Compound, Space group, Case, Method, Remark, Result
tetragonal PbCa4TeSe4, I4/m, -, DFT-r2SCAN, -, lowest zone-center optical phonon frequency (negative if imaginary) 53.79 cm⁻¹; ε_∞ (isotropic average) 7.163; direction-averaged n(0) 2.676; linear birefringence (e-ray index minus o-ray index) 0.553
triclinic InSe3, P1, -, DFT-r2SCAN, -, enthalpy of formation -0.38 eV/atom
hexagonal PbCuEr, P63mc, -, DFT-r2SCAN, -, mean Bader charge on erbium atoms 1.55 e; mean Bader charge on copper atoms -0.53 e; mean Bader charge on lead atoms -1.01 e
trigonal P2TeO6F2, P-3, positive charge carriers (holes), r2SCAN+SOC, -, maximum power factor per unit relaxation time (PF/τ) at 300 K 7.2 ×10¹⁰ W/(m K² s); maximum power factor per unit relaxation time (PF/τ) at 600 K 15 ×10¹⁰ W/(m K² s); maximum power factor per unit relaxation time (PF/τ) at 900 K 18 ×10¹⁰ W/(m K² s)
cubic Ga2Ni6H, Fm-3m, -, DFT-r2SCAN, -, J_s 0.13 T; spin polarization ratio at the Fermi level -75 %
monoclinic InAg2Ca2, C2/c, -, DFT-r2SCAN, -, DOS at E_F 0.52 per eV per atom
monoclinic Nb4Co2S13, C2/m, -, r2SCAN+rVV10, -, exfoliation energy (E_exf) 21.3 meV/Å^2; E_exf (no vdW term) 4.36 meV/Å^2
2H-moly disulfide, -, "platinum in an interstitial position (Pt_i), growth conditions giving the lowest defect formation energy", r2SCAN+rVV10 with HSE06 band edges, further charges may be stable, energy of formation for net charge +2 with the electron chemical potential at the VBM 2.13 eV; energy of formation for net charge +1 with the electron chemical potential at the VBM 1.99 eV; energy of formation for net charge 0 with the electron chemical potential at the VBM 1.82 eV
monoclinic AlBa2H7, C2/c, -, r2SCAN shifted to the HSE06 gap, -, n(589 nm) at 12° from c 2.01; refractive index along the b axis at 589 nm 2.03; real part of the refractive index at 589 nm with the electric field 13° off the a axis 2.05
CsSi, I41/acd, -, DFT-HSE06, -, theoretical electronic band gap 1.75 eV
orthorhombic Ir2Hf3Y, Pmc21, (012) face, DFT-r2SCAN, -, specific surface energy 1.81 J m-2
cubic Rb2SeBr6, Fm-3m, -, DFT-r2SCAN, -, electronic band gap at the r2SCAN level without SOC 1.86 eV
orthorhombic MgBa2SbAs, Cmc21, -, HSE06+SOC, -, Seebeck coefficient S_a of the undoped material at 600 K -458 μV/K; Seebeck coefficient S_a of the undoped material at 900 K -371 μV/K; intrinsic Seebeck coefficient along the b axis at 600 K 123 μV/K; intrinsic Seebeck coefficient along the b axis at 900 K 63 μV/K; intrinsic c-axis thermopower at 900 K -158 μV/K
W9Si, P4/nmm, -, DFT-r2SCAN, -, ρ 17.99 g/cm^3; energy relative to competing phases 2 meV/atom; cohesive energy 7.68 eV/atom; density of states at the Fermi energy 0.34 per eV per atom
rhombohedral Pb3SrBr8, R-3m, -, r2SCAN shifted to the HSE06 gap+SOC, -, lowest photon energy with direct absorption coefficient α_dir ≥ 1 μm⁻¹ 3.30 eV; theoretical energy difference ΔE (absorption onset minus band gap) 0.20 eV; lowest photon energy with direct absorption coefficient α_dir ≥ 10 μm⁻¹ 3.63 eV; 589 nm absorption coefficient due to k-conserving transitions 0.00 per μm; η_max of an ideal 0.5 μm thick solar cell (direct transitions only) 2.1 %
trigonal InHgTeI, P3m1, biaxially strained by +1.6% in the (0001) plane, rVV10, -, hole effective mass (harmonic mean over directions) 0.246 m0; E(ε) − E(0) 2.281 meV/atom; mean in-plane stress σ_∥ (positive = tensile) 0.579 GPa